DFT results

At the r²SCAN level, ordered Ru2ZnSn0.5Ge0.5 in P4/mmm, tetragonal shows a unit cell volume (8 atoms) of 113.1 Å³.

According to r2SCAN+rVV10, GeSiH2Cl6 in Cm has a unit cell volume of 528.4 Å³ and a number of formula units Z of 2.